We ran PET-OMat, harmonic, at constant volume, on a structure that the potential relaxed and DFT didn't on BaLa5Ir3 (Pnma) and found that its harmonic heat capacity at 298 K by a learned potential is 221.4 J/(mol K).
When YMgScS<sub>4</sub> (Imma) is calculated with r²SCAN, the vibrational entropy (50 K) is 13.3 J/(mol K), the vibrational entropy (100 K) is 51.8 J/(mol K), the vibrational entropy (200 K) is 131.6 J/(mol K), the vibrational entropy (298 K) is 191.1 J/(mol K), the vibrational entropy (600 K) is 306.6 J/(mol K) and the vibrational entropy (1000 K) is 394.8 J/(mol K).
We ran r²SCAN on SrIn<sub>4</sub>Ga (Cmcm) and found that its energy above hull is 78 meV/atom, its cohesive energy is 2.65 eV/atom, its states at Fermi level is 0.42 per eV per atom, its unenhanced Sommerfeld coefficient is 5.94 mJ/(mol K²) and its density is 6.38 g/cm³.
We ran r²SCAN on Ac6BiO12 (R-3) and found that its energy above hull is 41 meV/atom, its cohesive energy is 6.09 eV/atom, its states at Fermi level is 0.56 per eV per atom, its unenhanced Sommerfeld coefficient is 25.3 mJ/(mol K²), its density is 8.47 g/cm³ and its formation energy with spin-orbit coupling is -3.044 eV/atom.
When TbB3O6 (C2/c) is calculated with r²SCAN, quasi-harmonic to first order, at constant pressure, with the electrons' part, if any, the heat capacity at constant pressure at 300 K by r2SCAN is 143 J/(mol K).
We ran r²SCAN on CaAg2Se2 (P-3m1) and found that its entropy at 298.15 K is 219.55 J/(mol K).
When 4H-silicon carbide (SiC) (at 2.5 GPa) is calculated with PET-OMAD-S (machine-learned potential), the entropy at 298.15 K is 17.188 J/(mol K). Measurements on SiC (hexagonal, P63mc) at ambient pressure find a standard entropy of 16.5 J/(mol K) (298 K).
When amorphous Ge<sub>25</sub>Sb<sub>9</sub>Te<sub>5</sub>Se<sub>61</sub> is calculated with r²SCAN+rVV10 (remark: a learned potential made the glass), the vibrational entropy at 300 K is 4.96 k_B per atom and the zero-point energy is 26.8 meV/atom.
When Co<sub>2</sub>Ag<sub>2</sub>Ir<sub>3</sub> (Cm) (+0.8% biaxial strain in the (001) plane) is calculated with PBEsol+DMFT, the electronic heat capacity coefficient γ is 59.626 mJ/(mol K²).
We ran r²SCAN on ordered In<sub>0.6</sub>Ga<sub>0.4</sub> (C2/c) and found that its cohesive energy is 2.53 eV/atom, its states at Fermi level is 0.39 per eV per atom, its unenhanced Sommerfeld coefficient is 0.91 mJ/(mol K²) and its density is 6.76 g/cm³.
We ran r²SCAN on Nb<sub>4</sub>AlB (P4/mcc) and found that its energy above hull is 57 meV/atom, its cohesive energy is 6.33 eV/atom, its states at Fermi level is 0.55 per eV per atom, its unenhanced Sommerfeld coefficient is 7.74 mJ/(mol K²) and its density is 7.29 g/cm³.
We ran r²SCAN on Ti<sub>3</sub>FePd<sub>12</sub> (P4/mmm) and found that its energy above hull is 0.0 meV/atom, its cohesive energy is 4.79 eV/atom, its states at Fermi level is 0.13 per eV per atom, its unenhanced Sommerfeld coefficient is 4.8 mJ/(mol K²) and its density is 10.44 g/cm³.
When Ca3PtIn3Ge2 (P-62m) is calculated with r²SCAN, the energy above hull is 0.0 meV/atom, the cohesive energy is 3.75 eV/atom, the states at Fermi level is 0.25 per eV per atom, the unenhanced Sommerfeld coefficient is 5.31 mJ/(mol K²), the density is 6.49 g/cm³ and the formation energy with spin-orbit coupling is -0.764 eV/atom.
When TiGe (Pnma) is calculated with r²SCAN, harmonic, the ratio of the lowest phonon gap's upper edge to its lower (1 if there is no gap) by r2SCAN is 1, the zero-point energy by r2SCAN is 39.1 meV per atom and the vibrational entropy at 298 K by r2SCAN is 54.8 J/(mol K).
When the Ni<sub>8</sub>Te(001) surface (I4/mmm) (3.6 Å film) is calculated with PBEsol+DMFT, the electronic heat capacity coefficient γ is 320.94 mJ/(mol K²).
We ran r²SCAN on YPdIn<sub>4</sub> (Cmcm) and found that its energy above hull is 35 meV/atom, its cohesive energy is 3.51 eV/atom, its states at Fermi level is 0.26 per eV per atom, its unenhanced Sommerfeld coefficient is 3.66 mJ/(mol K²) and its density is 7.89 g/cm³.
When BaIrSn<sub>3</sub> (I4mm) is calculated with r²SCAN, the energy above hull is 0.0 meV/atom, the cohesive energy is 4.37 eV/atom, the states at Fermi level is 0.35 per eV per atom, the unenhanced Sommerfeld coefficient is 4.10 mJ/(mol K²), the density is 8.54 g/cm³ and the formation energy with spin-orbit coupling is -0.575 eV/atom.
When the (111) surface of Fe (Fm-3m) (5.9 Å film) is calculated with PBEsol+DMFT, the electronic heat capacity coefficient γ is 8.112 mJ/(mol K²).
We ran r²SCAN on CaTlH (P4/nmm) and found that its energy above hull is 0.0 meV/atom, its cohesive energy is 2.69 eV/atom, its states at Fermi level is 0.25 per eV per atom, its unenhanced Sommerfeld coefficient is 1.80 mJ/(mol K²), its density is 6.65 g/cm³ and its formation energy with spin-orbit coupling is -0.552 eV/atom.
We ran r²SCAN on Zr<sub>5</sub>Sb<sub>3</sub>O (P6<sub>3</sub>/mcm) and found that its energy above hull is 83 meV/atom, its cohesive energy is 5.55 eV/atom, its states at Fermi level is 0.41 per eV per atom, its unenhanced Sommerfeld coefficient is 8.73 mJ/(mol K²), its density is 7.87 g/cm³ and its formation energy with spin-orbit coupling is -1.222 eV/atom.
When L12 Pt<sub>3</sub>In is calculated with r²SCAN, the superconducting gap is 0.046 meV, the London penetration depth is 47 nm, the coherence length is 1400 nm, the Sommerfeld coefficient with phonon enhancement is 11 mJ/(K² mol of formula units), the states of both spins at Fermi level is 0.81 per eV per atom and the plasma energy is 5.0 eV. Measurements on it find a Sommerfeld coefficient of 8.28 mJ/(mol K²) (Cu3Au type).
When Sc7Ru2Se2 (Imm2) is calculated with r²SCAN, the energy above hull is 14 meV/atom, the cohesive energy is 5.10 eV/atom, the states at Fermi level is 0.72 per eV per atom, the unenhanced Sommerfeld coefficient is 18.7 mJ/(mol K²) and the density is 5.05 g/cm³.
When Ca<sub>2</sub>ZnBiN (P4/mmm) is calculated with r²SCAN, the isochoric heat capacity (50 K) is 38.0 J/(mol K), the isochoric heat capacity (100 K) is 75.0 J/(mol K), the isochoric heat capacity (200 K) is 105.5 J/(mol K), the isochoric heat capacity (298 K) is 115.0 J/(mol K), the isochoric heat capacity (600 K) is 122.0 J/(mol K) and the isochoric heat capacity (1000 K) is 124.0 J/(mol K).
We ran r²SCAN on Fe<sub>5</sub>RhAl<sub>6</sub> (Cmmm) and found that its energy above hull is 35 meV/atom, its cohesive energy is 4.56 eV/atom, its states at Fermi level is 0.28 per eV per atom, its unenhanced Sommerfeld coefficient is 7.8 mJ/(mol K²) and its density is 5.94 g/cm³.